Calculated properties

Y6Al2O (yttrium aluminum oxide) in #225 by r2SCAN => net moment 0.00 μB per atom
interface between a-Sm0.9Ga0.1O1.5 and GaN by r²SCAN with hybrid band edges (remark: a learned potential made the glass; 4f levels left out) => hole barrier 0.87 eV